Computed values

Formula & Space group & Method & Remark & Result \\
\hline
CoAu3In4 & P-3m1 & PET-OMat-S (machine-learned potential) & - & unit cell volume 174.9 Å³; number of atoms in the cell 8 \\
SrZnCo(PO$_4$)$_2$ & P$\bar{1}$, No. 2 & r²SCAN+U & - & unit cell volume 309.1 Å³; number of formula units Z 2 \\
TlTi$_3$N$_2$ & P6$_3$/mmc, No. 194 & DFT (r2SCAN) & - & unit cell volume (12 atoms) 154.8 Å³; volume per atom 12.90 Å³ \\
MgSiO$_3$ post-perovskite & - & r²SCAN+D4 & - & unit cell volume (Z = 4) 161.2 Å³ \\
NiCo2Ta3Te6 & P31m & r²SCAN+rVV10 & - & unit cell volume 285.1 Å³; number of formula units Z 1 \\
SrCu$_3$S$_3$O & Pm, No. 6 & r²SCAN+D3(BJ)-ATM & - & unit cell volume (8 atoms) 152.2 Å³ \\
MgCrAu$_6$ & P4/mmm, No. 123 & DFT (r2SCAN) & - & unit cell volume 137.6 Å³; number of formula units Z 1 \\
Zr$_3$TiTe$_4$ & Pmn2$_1$, No. 31 & DFT (r2SCAN) & - & unit cell volume 388.0 Å³; number of formula units Z 2 \\
CdSb2 & I4122 & r²SCANh & - & unit cell volume (Z = 4) 383.4 Å³ \\
CI$_4$ & I$\bar{4}$2m, No. 121 & DFT-LDA & doubtful: it relaxed to a cell whose proportions differ from the given one's by over 8% & unit cell volume 324.1 Å³; number of atoms in the cell 10 \\
Os$_4$Pt$_5$ & I4/mmm, No. 139 & PET-OMat-S (machine-learned potential) & - & unit cell volume 271.5 Å³; number of formula units Z 2 \\
MoNiAl2 & P4/mmm & DFT (r2SCAN) & - & unit cell volume (Z = 1) 54.02 Å³; volume per atom 13.50 Å³ \\
Pt$_6$CoSi$_7$ & P4/mmm, No. 123 & DFT (PBEsol) & - & unit cell volume (Z = 1) 190.5 Å³ \\
Bi$_4$Ta$_2$O$_{11}$ & P$\bar{1}$, No. 2 & r²SCAN+rVV10 & - & unit cell volume 485.5 Å³; number of atoms in the cell 34; volume per atom 14.28 Å³ \\
Cd$_2$GeS$_4$ & I$\bar{4}$2m, No. 121 & DFT (PBEsol) & - & unit cell volume (Z = 2) 343.6 Å³; volume per atom 24.54 Å³ \\
Sc$_2$CoIn & Fm$\bar{3}$m, No. 225 & DFT (r2SCAN) & - & unit cell volume 310.7 Å³; number of atoms in the cell 16; volume per atom 19.42 Å³ \\
Na$_4$CdAs$_2$ & R$\bar{3}$m, No. 166 & r²SCAN+rVV10 & - & unit cell volume (hexagonal axes) 584.0 Å³; number of formula units Z 3 \\
TiGeO4 & Cm & DFT (PBEsol) & - & unit cell volume (Z = 4) 275.0 Å³ \\
LiCuThSe3 & Cmcm & hybrid DFT (HSE06) & - & unit cell volume 632.4 Å³; number of formula units Z 4; volume per atom 26.35 Å³ \\
SnCuS$_2$ & Pmna, No. 53 & DFT (PBEsol) & - & unit cell volume (Z = 2) 152.7 Å³ \\
Zr$_2$CSb & P6$_3$/mmc, No. 194 & DFT (r2SCAN) & - & unit cell volume (Z = 2) 144.3 Å³ \\
KTaO3 & R-3 & PET-MAD-S 1.6+D3(BJ) (machine-learned potential) & - & unit cell volume (hexagonal axes) 448.6 Å³; number of atoms in the cell 30; volume per atom 14.95 Å³ \\
K$_2$Zn$_2$AsSb & P$\bar{6}$m2, No. 187 & PBE0 & - & unit cell volume 176.0 Å³; number of formula units Z 1 \\
tetragonal SrTiO$_3$ & - & rigid-ion Morse (force field) & doubtful & unit cell volume 241.4 Å³; number of formula units Z 4 \\